Calculated properties

Crystal	Symmetry	Case	Functional	Remark	Result	observed
monoclinic AlNbO4	C2/m	Ti on Nb's site	r2SCAN with HSE06 band edges	further charges may be stable	zero phonon line (electron capture at charge 0) 3.18 eV; relaxation energy (electron capture at charge 0) 1.26 eV; mean phonon energy (electron capture at charge 0) 64 meV; lower bound on the Huang Rhys factor (electron capture at charge 0) 19.7; classical barrier to nonradiative capture (electron capture at charge 0) 0.74 eV; emission peak if radiative (electron capture at charge 0) 1.92 eV	-
α-NbO2	I41/a	O 1s core level, reference: IrO2, in space group 136	DFT-r2SCAN	-	binding energy from the valence band top 530.17 eV; binding energy shift 0.17 eV; initial state part of the shift -0.73 eV; screening part of the shift 0.90 eV	-
ZrCoRhSn	F-43m	-	DFT-r2SCAN	-	bulk modulus 169 GPa	-
thallium cobalt scandium chloride (TlCoScCl₆)	C2	-	r2SCAN+U+rVV10	-	energy above hull 29 meV/atom; density 3.51 g/cm³; formation energy with spin-orbit coupling -1.656 eV/atom	-
CaCr4S8	R-3m	-	DFT-r2SCAN	-	volume 20.6 Å³/atom	-
potassium neptunium vanadium bromide (KNpVBr₆)	P-31c	-	r2SCAN+U	-	volume 35.6 Å³/atom	-
TaSeO₅	P1	valence-band holes	HSE06+SOC	The holes are so heavy that they may hop rather than move in bands, which the calculation assumes	Seebeck coefficient at 300 K (doping 1e+18 per cm³) 728 μV/K; Seebeck coefficient at 300 K (doping 1e+19 per cm³) 530 μV/K; Seebeck coefficient at 300 K (doping 1e+20 per cm³) 332 μV/K; Seebeck coefficient at 300 K (doping 1e+21 per cm³) 143 μV/K	-
yttrium platinum copper silicide (YPt₂CuSi₂)	P-3m1	-	DFT-r2SCAN	-	states at Fermi level with spin-orbit coupling 0.45 per eV per atom; cohesive energy with spin-orbit coupling 5.48 eV/atom	-
orthorhombic ZnSiN2	Pna21	N vacancy, site 4a at 0.11 0.15 0.41	r2SCAN with HSE06 band edges	further charges may be stable	unpaired electrons (charge +3) 0.00; unpaired electrons (charge +1) 0.00; unpaired electrons (charge 0) 1; unpaired electrons (charge -1) 0.00; unpaired electrons (charge -2) 1	-
AgGaTe₂ (silver gallium telluride)	R3m	300 K	r2SCAN+rVV10	metallic, and in good metals electrons carry most of the heat; the lattice part leaves out scattering by electrons, so may be too high	lattice thermal conductivity 1.5 W/(m K); isotopically pure lattice thermal conductivity 1.5 W/(m K); lattice thermal conductivity in 100 nm grains 1.1 W/(m K); lattice thermal diffusivity 1.2 mm²/s; isochoric heat capacity 1.31 MJ/(m³ K); heat capacity weighted anharmonic linewidth percent of frequency 5.1	AgGaTe2 (chalcopyrite, I-42d): thermal conductivity = 1 W/(m K) (300 K)
LaOCl (001) (P4/nmm) on 1L InSe	-	-	r2SCAN+rVV10	an idealized interface; this method failed its lab check	inverse interface capacitance with relaxed ions 11.7 m²/F; added equivalent oxide thickness with relaxed ions 4.1 Å	-
MgCuIn₂ intermetallic	P4mm	-	DFT-r2SCAN	-	permittivity at 633 nm (ε1) -35; permittivity at 633 nm (ε2) 16	-
Co2VSn	Fm-3m	(110) surface, ending in Co2VSn over Co2VSn	DFT-r2SCAN	-	surface energy 1.85 J/m2	-
Mo₄Al₃ intermetallic	I4/mmm	-	DFT-r2SCAN	-	wavelength (dip in reflectance) 720 nm; reflectance (dip in reflectance) 48 %	-
Hf₂Si (211) (I4/mcm) on InSe (0001) (P-6m2)	-	-	r2SCAN+rVV10	-	shortest distance across 2.43 Å; interface dipole -0.94 eV	-
Cu₂PuO₂(PO₄)₂	C2/m	-	DFT-r2SCAN	-	elastic constant (C46) -20.0 GPa	-
Hf2N2S	Immm	S vacancy, in the growth that favours it most	r2SCAN with HSE06 band edges	-	formation energy with Fermi level in mid gap 2.38 eV	-
Ba₂Cu₁₂Zn₅ intermetallic	R-3m	-	DFT-r2SCAN	-	reflectance (450 nm) 59 %; reflectance (550 nm) 69 %; reflectance (633 nm) 76 %; reflectance (650 nm) 77 %	-
palladium silver fluoride (PdAg₂F)	P4/mmm	-	DFT-r2SCAN	-	field gradient Vzz (Ag) -2.66 ×10²¹ V/m²; field gradient's asymmetry (Ag) 0.00; field gradient Vzz (F) 2.56 ×10²¹ V/m²; field gradient's asymmetry (F) 0.00	-
tetragonal silver gallium sulfide	-	-	r2SCAN+rVV10	-	bulk modulus 72 GPa	bulk modulus = 67 GPa (chalcopyrite)
magnesium hafnium oxide (MgHf₂O₅)	Cmcm	hafnium vacancy	r2SCAN with HSE06 band edges	-	transition level above valence band (+2/+1) 0.88 eV; transition level below conduction band (+2/+1) 5.58 eV; transition level above valence band (+1/0) 1.29 eV; transition level below conduction band (+1/0) 5.17 eV; transition level above valence band (0/-1) 1.54 eV; transition level below conduction band (0/-1) 4.91 eV	-
YNi2Zn	Pmma	-	DFT-r2SCAN	-	volume 15.9 Å³/atom	-
potassium iron vanadium chloride (KFe₂VCl₈)	P-1	-	r2SCAN+U+rVV10	-	energy of formation -1.42 eV/atom	-
MgZrZn₄ intermetallic	P6/mmm	-	DFT-r2SCAN	-	volume 16.8 Å³/atom	-